Simulation summary

HSE06 predicts that Dy2Pt2O7 in Fd-3m has a unit cell volume of 1044 Å³, a number of formula units Z of 8 and a volume per atom of 11.86 Å³.
r2SCAN predicts that monoclinic Ti$_2$CPb in C2/m has a unit cell volume (Z = 2) of 125.9 Å³.
r2SCAN predicts that GaB6P7 in R3m has a unit cell volume (hexagonal axes) of 534.6 Å³ and a number of formula units Z of 3.
optPBE-vdW predicts that tetragonal HfNiGa in I4mm has a unit cell volume of 93.87 Å³ and a number of atoms in the cell of 6.
PET-OMAD-S (machine-learned potential) gives trigonal NbVN$_2$ in P3m1 a unit cell volume (Z = 1) of 46.40 Å³.
rSCAN predicts that Al2AsP in P4/mmm has a unit cell volume of 68.11 Å³, a number of formula units Z of 1 and a volume per atom of 17.03 Å³.
PBEsol gives orthorhombic La$_2$MnCo$_3$Ge$_4$ in C222 (remark: doubtful) a unit cell volume of 335.6 Å³ and a number of atoms in the cell of 20.
SevenNet-l3i5 (machine-learned potential) gives PbH2GeO4 in I-42d a unit cell volume (32 atoms) of 386.0 Å³ and a volume per atom of 12.06 Å³.
r2SCAN predicts that rhombohedral ZrB$_3$ in R-3m has a unit cell volume (hexagonal axes, 24 atoms) of 265.9 Å³.
PBE gives orthorhombic Ga$_3$As$_2$Sb in Imm2 a unit cell volume (Z = 2) of 309.1 Å³ and a volume per atom of 25.76 Å³.
SCAN+rVV10 gives Ba₂Ir₂CoRhB₄ in C222 a unit cell volume of 333.5 Å³ and a number of atoms in the cell of 20.
r2SCAN predicts that cubic lithium orthoantimonate in I-43m has a unit cell volume of 603.5 Å³ and a number of formula units Z of 8.
PBE predicts that MgAuSb in P63mc has a unit cell volume of 140.2 Å³, a number of atoms in the cell of 6 and a volume per atom of 23.37 Å³.
HSE06 gives monoclinic LaGdY$_2$Bi$_2$ in C2/m a unit cell volume of 366.2 Å³, a number of formula units Z of 2 and a volume per atom of 30.52 Å³.
PBEsol predicts that hexagonal Zr$_5$BeSn$_3$ in P6$_3$/mcm has a unit cell volume (18 atoms) of 363.2 Å³ and a volume per atom of 20.18 Å³.
PBE predicts that monoclinic MgHg$_3$Te$_4$ in Cm has a unit cell volume (16 atoms) of 585.0 Å³ and a volume per atom of 36.56 Å³.
HSE06 predicts that monoclinic calcium metavanadate in C2/m has a unit cell volume (18 atoms) of 272.6 Å³.
r2SCAN+rVV10 predicts that trigonal HgCd$_3$ in P-3m1 has a unit cell volume of 174.3 Å³ and a number of formula units Z of 2.
r2SCAN gives rhombohedral Cu$_4$Hf$_7$S$_{16}$ in R3m a unit cell volume (hexagonal axes, 81 atoms) of 1673 Å³.
SG4 gives cubic KRuO$_3$ in Pm-3m a unit cell volume (Z = 1) of 57.54 Å³.
PET-OMAD-S (machine-learned potential) predicts that monoclinic Mg$_3$CdHgSSe$_4$ in Pm has a unit cell volume of 526.3 Å³ and a number of formula units Z of 2.
r2SCAN+rVV10 predicts that TlI3 in Pnma has a unit cell volume (Z = 4) of 630.4 Å³.
vdW-DF3-opt2 gives hexagonal Zr$_3$Ti$_3$Ge$_2$Sb in P-62m a unit cell volume (9 atoms) of 167.8 Å³ and a volume per atom of 18.65 Å³.
TM gives rhombohedral Cd$_4$ZnS$_3$Se$_2$ in R3m a unit cell volume (hexagonal axes) of 756.5 Å³, a number of formula units Z of 3 and a volume per atom of 25.22 Å³.
MACE-MPA-0 (machine-learned potential) predicts that tetragonal BaMnFeP$_2$ in I-4m2 has a unit cell volume (10 atoms) of 183.1 Å³ and a volume per atom of 18.31 Å³.
r2SCAN+rVV10 predicts that tetragonal CsHg$_2$I$_5$ in I4/mcm has a unit cell volume (32 atoms) of 1451 Å³ and a volume per atom of 45.35 Å³.
PBE predicts that wurtzite aluminum phosphide has a unit cell volume (4 atoms) of 83.44 Å³ and a volume per atom of 20.86 Å³.
r2SCAN+rVV10 predicts that monoclinic Cu$_3$Ga$_3$Te$_4$Se$_2$ in C2 has a unit cell volume (48 atoms) of 1202 Å³.
PBEsol predicts that Cu2ZnSnS4 in I-4 has a unit cell volume (Z = 2) of 311.0 Å³.
r2SCAN gives monoclinic In$_4$GaBAs$_6$ in Pm a unit cell volume (Z = 1) of 297.2 Å³.
r2SCAN gives La2IrAu3Ga4 in P-4m2 a unit cell volume (10 atoms) of 202.7 Å³ and a volume per atom of 20.27 Å³.
r2SCAN+rVV10 predicts that tetragonal cesium lead bromide in P4/mbm has a unit cell volume of 395.0 Å³ and a number of atoms in the cell of 10.